DFT results

rhombohedral RbYS₂ in R3̄m / r2SCAN+rVV10 / Pugh's ductility index (B/G) 1.60 / speed of sound (longitudinal) 4.93 km s⁻¹ / v_t 2.88 km s⁻¹ / mean sound speed 3.19 km s⁻¹ / Debye temperature T_D 317 K / κ_L,min 0.66 W m-1 K-1